First-principles data

Q: What does MEAM (force field) give for Co3Pd (space group Imm2, #44)?
A: The cell volume V (8 atoms) is 99.07 Å³.

Task: estimate the HISS result for Mn2AlB2 MAB phase (space group Cmmm, #65) (remark: doubtful).
Answer: cell volume V (10 atoms) 89.35 Å³

Q: What does PBE give for Sc2InGaO6 (space group R3)?
A: The cell volume V (hexagonal axes) is 353.8 Å³, the number of formula units Z is 3 and the volume per atom is 11.79 Å³.

Q: What does revPBE give for PbZn2SSe2 (space group P-3m1, #164)?
A: The cell volume V (6 atoms) is 132.7 Å³.

Q: What does vdW-DF3-opt2 give for ZnBeS2 (space group P3m1, #156)?
A: The cell volume V (4 atoms) is 67.76 Å³.

Q: What does r2SCAN+D3(BJ) give for MgHfAs2 (space group R-3m)?
A: The cell volume V (hexagonal axes) is 241.8 Å³, the number of atoms in the cell is 12 and the volume per atom is 20.15 Å³.

Task: estimate the PET-OMat-S+D3(BJ) (machine-learned potential) result for BaSrSi (space group Pnma).
Answer: cell volume V (Z = 4) 416.0 Å³

Q: What does PBEsol give for PbZn3Te2Se2 (space group Cmm2)?
A: The cell volume V is 436.2 Å³ and the number of atoms in the cell is 16.

Q: What does PBE give for rock-salt ZnTe (space group Fm-3m, #225)?
A: The cell volume V is 190.8 Å³ and the number of atoms in the cell is 8.

Q: What does AM05 give for Sr2AuSb (space group Amm2, #38)?
A: The cell volume V (8 atoms) is 249.4 Å³.

Q: What does r2SCAN give for Mg4Ga2N (space group I4_1/amd, #141)?
A: The cell volume V is 451.4 Å³, the number of formula units Z is 4 and the volume per atom is 16.12 Å³.

Task: estimate the PET-MAD-S 1.6 (machine-learned potential) result for WTaAs3 (space group C2/m, #12).
Answer: cell volume V 366.0 Å³, number of formula units Z 4 and volume per atom 18.30 Å³

Task: estimate the r2SCAN result for Cu6Zn5Al (space group Cmmm, #65).
Answer: cell volume V 300.0 Å³ and number of formula units Z 2

Q: What does r2SCAN give for HfZrAsP (space group P-6m2, #187)?
A: The cell volume V is 152.7 Å³ and the number of formula units Z is 2.

Task: estimate the HSE06 result for La4Sn3 (space group R-3, #148).
Answer: cell volume V (hexagonal axes) 1422 Å³ and number of atoms in the cell 42

Q: What does r2SCAN give for IrPSe (space group P2_13, #198)?
A: The cell volume V is 198.1 Å³ and the number of atoms in the cell is 12.

Q: What does PET-MAD-S 1.6 (machine-learned potential) give for Hg2SnGeAs4 (space group I-42m, #121)?
A: The cell volume V is 431.2 Å³ and the number of formula units Z is 2.

Q: What does PBEsol give for Ca2PtNiGe2 (space group P-4m2, #115)?
A: The cell volume V (6 atoms) is 118.0 Å³.

Q: What does BEEF-vdW give for ZnSnTe2 (space group R-3m, #166)?
A: The cell volume V (hexagonal axes, 24 atoms) is 700.2 Å³.

Q: What does MACE-MPA-0 (machine-learned potential) give for Ti3Ru (space group Cmcm, #63)?
A: The cell volume V is 249.8 Å³, the number of formula units Z is 4 and the volume per atom is 15.61 Å³.

Task: estimate the PBEsol result for NbC (space group F-43m, #216).
Answer: cell volume V (Z = 4) 110.5 Å³

Task: estimate the PBE result for NaVCl3 (space group Pnnm, #58).
Answer: cell volume V (20 atoms) 503.6 Å³

Q: What does r2SCAN give for V3Mn (space group Fm-3m, #225)?
A: The cell volume V (16 atoms) is 197.5 Å³.

Task: estimate the r2SCAN result for rock-salt CsH (space group Fm-3m, #225).
Answer: cell volume V 260.1 Å³, number of atoms in the cell 8 and volume per atom 32.51 Å³

Task: estimate the EAM (force field) result for CoPtNi2 (space group R-3m, #166).
Answer: cell volume V (hexagonal axes) 142.6 Å³ and number of formula units Z 3

Task: estimate the PBEsol result for In2Ag4BiSb (space group Amm2, #38).
Answer: cell volume V (Z = 4) 696.6 Å³

Q: What does r2SCAN give for Y3Ni2 (space group C2/m, #12)?
A: The cell volume V is 454.0 Å³, the number of formula units Z is 4 and the volume per atom is 22.70 Å³.

Q: What does LDA give for zinc-blende InP (space group F-43m)?
A: The cell volume V is 198.5 Å³ and the number of formula units Z is 4.

Task: estimate the PET-OMat-S (machine-learned potential) result for Hf2SnSiO8 (space group Cmm2, #35).
Answer: cell volume V 273.9 Å³, number of formula units Z 2 and volume per atom 11.41 Å³

Task: estimate the SevenNet-l3i5 (machine-learned potential) result for Ca4SnGeTe6 (space group C2/m, #12).
Answer: cell volume V 773.0 Å³ and number of formula units Z 2

Q: What does PBEsol give for Hf4CN3 (space group Amm2)?
A: The cell volume V is 191.8 Å³ and the number of atoms in the cell is 16.

Q: What does PET-MAD-S 1.6 (machine-learned potential) give for YAlN2 (space group P-4m2)?
A: The cell volume V is 55.95 Å³ and the number of formula units Z is 1.